First-principles data

According to r2SCAN with HSE06 band edges, Sr on Zn's site in Sr9Cu2Zn4O14 (C2/m) (site 4i at 0.4 0 0.46, in the growth that favours it most) has a formation energy with Fermi level at valence band top (charge +1) of 0.73 eV and a formation energy with Fermi level at valence band top (charge 0) of 1.49 eV.